Simulation summary

compound & symmetry & case & theory & remark & result \\
\hline
RbGa₃Cl₈ & C2/m & - & r2SCAN+rVV10 & - & average electron effective mass 1.70 m₀ \\
InAlMo₂O₈ & P3̄m1 & (0001) in-plane biaxial strain of +0.5% & TPSS & - & computed smallest valence-to-conduction band gap at the same k-point 3.314 eV \\
Ca₃Pt & Pnma & - & r2SCAN meta-GGA & - & small-sphere absorption in water over the 400–700 nm range 45 μm²/μm³; small-sphere absorption in water over the 700–1350 nm range 7.7 μm²/μm³ \\
crystalline Ir₃Hf/a-HfO₂ interface, with 4.5 interfacial O atoms per nm² & - & - & r2SCAN meta-GGA & a learned potential made the glass & vacuum WF of the gate electrode with the dielectric removed 4.961 eV; unrelaxed interfacial separation energy per unit area 4.185 J/m2 \\
Ge₃TeSe₂ & P2₁/m & - & r2SCAN+rVV10 shifted to the HSE06 gap & - & real part of the refractive index at 589 nm with the electric field 38° off the a axis 4.67; refractive index n for 589 nm light polarised at 45° to the c axis 4.81; refractive index for 589 nm light polarised parallel to the b-axis 5.13 \\
LaZr₈ & I4/mmm & - & r2SCAN meta-GGA & - & unscreened intraband plasma energy 3.84 eV; minimum unscreened ħω_p over polarizations 3.67 eV; lowest plasmon excitation energy 15.30 eV; LSPR quality factor −ε′/ε″ (λ = 633 nm) 0.38; solar absorptance at zero transmittance 34 %; light transmittance τv of a 10 nm layer 21 % \\
vertical TeO₂/MoTe₂ heterostructure of monolayers & - & - & HSE06 with r2SCAN's spin-orbit shift & - & computed energy gap of MoTe₂ 1.37 eV; computed energy gap of TeO₂ 3.67 eV \\
RbBaAs & Pnma & - & r2SCAN+rVV10 & - & energy above the convex hull 0.0 meV atom⁻¹; energy of cohesion 3.03 eV/atom; ρ 4.32 g/cm^3 \\
fergusonite ErTaO₄ & C2/c & T = 300 K & r2SCAN meta-GGA & - & median mean free path of heat-carrying phonons 24 nm; median heat-carrier speed 2.7 km s⁻¹; median τ of heat-carrying phonons 7.9 ps \\
Mo₅Mn₅Si₆ & Amm2 & - & r2SCAN meta-GGA & - & number of electrons in occupied 4d states per Mo atom 5.5; centroid of the occupied Mo 4d PDOS (EF = 0) -2.64 eV; number of electrons in occupied 3d states per Mn atom 5.9; centroid of the occupied Mn 3d PDOS (EF = 0) -2.56 eV; number of electrons in occupied 3p states per Si atom 2.9; centroid of the occupied Si 3p PDOS (EF = 0) -4.31 eV \\
Cr/a-Al₂O₃ interface & - & - & r2SCAN meta-GGA & a learned potential made the glass & vacuum WF of the gate electrode with the dielectric removed 3.96 eV; unrelaxed interfacial separation energy per unit area 2.81 J/m2 \\
YbYV₂O₈ & I4̄m2 & - & r2SCAN meta-GGA & - & number of electrons in occupied 5d states per Yb atom 1.1; centre of gravity of the occupied Yb 5d states with respect to the top of the valence band -2.78 eV; number of electrons in occupied 4f states per Yb atom 13; centre of gravity of the occupied Yb 4f states with respect to the top of the valence band -1.25 eV; number of electrons in occupied 4d states per Y atom 1.1; centre of gravity of the occupied Y 4d states with respect to the top of the valence band -2.67 eV \\